First-principles data

With a learned potential, we obtain for amorphous La58Si36Y6 oxide a density (d) of 5.047 g/cc, an atomic number density of 66.283 atoms/nm³ and a cation coordination number (average) of 6.056.

With r²SCAN, we obtain for BaCu2Ge2 in I4/mmm a magnitude of the Cu quadrupole coupling constant of 1.07 MHz, a highest Cu NQR frequency of 0.533 MHz, a zz component of the Ge electric-field-gradient tensor in its principal axis system of 9.85 ×10²¹ V/m², a Ge quadrupolar asymmetry parameter ηQ of 0.00, a magnitude of the Ge quadrupole coupling constant of 46.7 MHz and a highest Ge NQR frequency of 7.78 MHz.

With r2SCAN+rVV10, we obtain for Nb2NiSe5 in Cmcm a 3d-projected electron count per Ni site in the occupied bands of 8.7, a centroid of the occupied Ni 3d PDOS (EF = 0) of -2.24 eV, a 4d-projected electron count per Nb site in the occupied bands of 4.1, a 4p-projected electron count per Se site in the occupied bands of 4.3 and a centroid of the occupied Se 4p PDOS (EF = 0) of -3.37 eV.

Calculations on electrons in Hf2Ni2GaSb in I-42d with HSE06 + SOC yield a thermopower at 300 K for a doping level of 1e+18 cm⁻³ of -480 μV K⁻¹, a thermopower at 300 K for a doping level of 1e+19 cm⁻³ of -292 μV K⁻¹, a thermopower at 300 K for a doping level of 1e+20 cm⁻³ of -144 μV K⁻¹ and a thermopower at 300 K for a doping level of 1e+21 cm⁻³ of -36 μV K⁻¹.

With HSE06, we obtain for the (10-10) surface of K6MgO4 in P63mc (ending in K over 2 K, from the bulk band edges) (remark: The ionisation energy lies outside the usual range, so it may be wrong) a conduction band minimum below the vacuum level of -0.94 eV.

With HSE06, we obtain for ordered InGa0.5Al0.5O3 in P-6m2, #187 a computed Eg of 3.52 eV.

With r²SCAN, we obtain for SrLa5Zn6 in Cmmm, #65 an elastic modulus c44 of 31.8 GPa, an elastic modulus c55 of 32.9 GPa and an elastic modulus c66 of 16.6 GPa.

With r2SCAN with HSE06 band edges, we obtain for Vac_Zn in Cd2ZnO3 in Imm2, #44 (under the most favorable growth conditions for the defect) (remark: further charges may be stable) a formation energy at the VBM for charge state +4 of 3.91 eV, a formation energy at the VBM for charge state +2 of 3.39 eV, a formation energy at the VBM for charge state +1 of 4.02 eV, a formation energy at the VBM for charge state 0 of 4.27 eV and a formation energy at the VBM for charge state -2 of 6.67 eV.

With r2SCAN+rVV10, we obtain for BaPdSb in P63/mmc a width of the hyperbolic frequency range of 0.41 eV and an avg. Im ε_inter for λ from 800 to 2500 nm of 11.

Calculations on Ti5In2Al in I4/mmm with r²SCAN yield a total magnetic moment per atom of 0.00 Bohr magnetons per atom.

With r2SCAN+rVV10, we obtain for C14H14Sn in P-1 a volume per atom of 9.3 Å³ per atom.

With r²SCAN, we obtain for Sc2Rh4ZnGa in P4/mmm, #123 a density of states within about 0.4 eV of the Fermi energy of 0.312 states/eV per atom.

Calculations on CrB-type NbB in Cmcm, #63 ((010) biaxial strain, ε = +3%) with r²SCAN yield a longest Nb bond length in the first coordination shell of 2.548 Å and a relative change in the (010) interplanar spacing of -1.242 %.

With r²SCAN, we obtain for Ba8Bi4O17 in P1, #1 a first-order pressure coefficient of the electronic gap of -1.4 meV/GPa, a computed band-gap deformation potential dE_g/d ln V of 0.11 eV, a computed dE_g^dir/d ln V of 3.61 eV and a bulk modulus of 76.2 GPa.

Calculations on a two-layer VI2 slab with r2SCAN+rVV10 (remark: this method failed a lab check: normal stiffness) yield a normal stiffness of 35.6 GPa/nm.

With r²SCAN, we obtain for Rh5Al6 in Immm a density of states at the Fermi energy of 0.29 per eV per atom.